{"compound": "HgMg2S2Se", "space_group": "R3m", "method": "PBEsol", "volume [Å³ per atom]": 24.6}